{"compound": "monoclinic zirconium niobium carbide Zr2Nb2C3", "space_group": "C2/m, no. 12", "system": "(0 0 1) face", "method": "r²SCAN", "work function [eV]": 3.6}
{"compound": "triclinic Ca(HSeO3)2·H2O", "space_group": "P-1, no. 2", "system": "conduction electrons", "method": "r2SCAN + SOC", "highest power factor over relaxation time (300 K) [×10¹⁰ W/(m K² s)]": 7.2, "highest power factor over relaxation time (600 K) [×10¹⁰ W/(m K² s)]": 13, "highest power factor over relaxation time (900 K) [×10¹⁰ W/(m K² s)]": 14}
{"compound": "monoclinic rubidium scandium hafnium telluride Rb2Sc2HfTe6", "space_group": "C2/m, no. 12", "method": "r2SCAN+rVV10", "field gradient Vzz (Rb) [×10²¹ V/m²]": -4.02, "field gradient's asymmetry (Rb)": 0.04, "quadrupole coupling size (Rb) [MHz]": 13.0, "highest NQR line (Rb) [MHz]": 6.48, "field gradient Vzz (Sc) [×10²¹ V/m²]": -0.68, "field gradient's asymmetry (Sc)": 0.13}
{"compound": "trigonal lithium gadolinium arsenide Li3GdAs2", "space_group": "P-3m1, no. 164", "method": "r²SCAN", "distance to the next valence band of its spin [eV]": 0.08}
{"compound": "La3Pt2Al4", "space_group": "C2/m", "method": "r²SCAN", "nearest neighbours (Pt–Al) [Å]": 2.50, "nearest neighbours (La–Pt) [Å]": 3.07, "nearest neighbours (La–Al) [Å]": 3.25}
{"compound": "hexagonal La2PtAl3 intermetallic", "space_group": "P63/mmc, no. 194", "method": "r²SCAN", "electrons per atom (filled shells, Al 3p)": 2.1, "band centre from the Fermi level (filled shells, Al 3p) [eV]": -2.74}
{"compound": "tetragonal barium gold indium antimonide Ba2Au4In3Sb", "space_group": "P-4m2, no. 115", "system": "neutral gold monovacancy (V_Au) (site 1 of 3), 30-atom supercell", "method": "GGA-PBEsol", "remark": "doubtful: it relaxed to a cell whose proportions differ from the given one's by over 8%", "density of states within about 0.4 eV of the Fermi level [states/eV per atom]": 0.529}
{"compound": "cubic radium scandium osmium oxide Ra2ScOsO6", "space_group": "Fm-3m, no. 225", "method": "r²SCAN", "volume [Å³/atom]": 14}
{"compound": "tetragonal lithium strontium tin oxide Li2SrSnO4", "space_group": "I-42m, no. 121", "method": "r²SCAN", "energy above hull [meV/atom]": 48, "cohesive energy [eV/atom]": 4.71, "density [g/cm³]": 4.65, "formation energy with spin-orbit coupling [eV/atom]": -2.257}
{"compound": "monoclinic sodium lanthanum neodymium selenide Na2LaNdSe4", "space_group": "P2/m, no. 10", "method": "r2SCAN+rVV10", "mean Bader charge (Na) [e]": 0.86, "mean Bader charge (La) [e]": 1.84, "mean Bader charge (Nd) [e]": 1.88, "mean Bader charge (Se) [e]": -1.36}
{"compound": "monoclinic yttrium selenide Y5Se6", "space_group": "C2/m, no. 12", "method": "r2SCAN+rVV10", "elastic constant (C46) [GPa]": 21.9}
{"compound": "orthorhombic strontium bismuth gallium telluride Sr2BiGaTe5", "space_group": "Cmc21, no. 36", "method": "r2SCAN+rVV10 shifted to the HSE06 gap", "refractive index at long wavelengths": 3.21, "electronic permittivity": 10.3, "refractive index at 589 nm": 3.83, "birefringence at long wavelengths": 0.151, "birefringence at 589 nm": 0.391, "onset of direct absorption at 1 per μm [eV]": 1.39}
{"compound": "Be2CdZn3Te6", "space_group": "P3m1", "method": "GGA-PBEsol", "bulk modulus [GPa]": 51}
{"compound": "monoclinic Sc3MgIn2 intermetallic", "space_group": "C2/m, no. 12", "system": "(0 1 0) face, outermost layer Sc3MgIn2, subsurface Sc3MgIn2", "method": "r²SCAN", "outer atoms move out from slab middle (Mg) [Å]": 0.24}
{"compound": "orthorhombic Mg2Zn2S3Te", "space_group": "Amm2, no. 38", "system": "under 3 GPa pressure", "method": "r²SCAN", "lowest optical phonon at the zone centre (negative if imaginary) [cm⁻¹]": 48.09}
{"compound": "double perovskite La2ZnIrO6", "system": "(0 1 0) face, outermost layer 2 O, subsurface La, from the bulk band edges", "method": "r²SCAN", "surface electron affinity [eV]": 4.6}
{"compound": "orthorhombic Mo2C (dimolybdenum carbide)", "space_group": "Pnnm, no. 58", "system": "(0 1 0) face, 10.4 Å thick film", "method": "r²SCAN", "work function [eV]": 3.7, "experiment": "Mo2C (phase not stated): work function = 4.74 eV"}
{"compound": "tetragonal Nb8Ir intermetallic", "space_group": "I4/mmm, no. 139", "method": "r²SCAN", "reflectance (450 nm) [%]": 58, "reflectance (550 nm) [%]": 64, "reflectance (633 nm) [%]": 67, "reflectance (650 nm) [%]": 68}
{"compound": "tetragonal PrZnSbO", "space_group": "P4/nmm, no. 129", "method": "r²SCAN", "electron Frohlich coupling": 0.597, "electron polaron binding [meV]": 19, "electron polaron mass [m_e]": 0.21, "hole Frohlich coupling": 0.988, "hole polaron binding [meV]": 32, "hole polaron mass [m_e]": 0.42}
{"compound": "tetragonal yttrium rhodium gallium silicide Y2Rh4GaSi3", "space_group": "P-4m2, no. 115", "method": "r²SCAN", "reflectance (450 nm) [%]": 48, "reflectance (550 nm) [%]": 47, "reflectance (633 nm) [%]": 53, "reflectance (650 nm) [%]": 54}
{"compound": "trigonal bismuth cadmium indium chloride BiCdInCl6", "space_group": "P-31c, no. 163", "method": "r2SCAN+rVV10", "electron mass (in the ab plane) [m_e]": 1.1, "electron mass (along c) [m_e]": 1.1}
{"compound": "tetragonal Ca8Sb5Te", "space_group": "I-4, no. 82", "method": "r2SCAN+rVV10", "elastic constant (C16) [GPa]": -2.1}
{"compound": "NbSb3O8", "space_group": "Pc", "method": "r2SCAN shifted to the HSE06 gap", "onset of direct absorption at 1 per μm [eV]": 3.59, "calculated onset above band gap [eV]": 0.45, "onset of direct absorption at 10 per μm [eV]": 3.89, "direct absorption at 589 nm [per μm]": 0.00, "efficiency of an ideal solar cell 0.5 μm thick by direct absorption [%]": 0.9}
{"compound": "Cr2AlC(0001) deposited on InSe(0001) (P63/mmc)", "method": "r2SCAN+rVV10 with HSE06 band edges", "remark": "this method failed a lab check: a barrier's change between two metals on one substrate", "electron barrier [eV]": 0.77, "hole barrier [eV]": 0.35}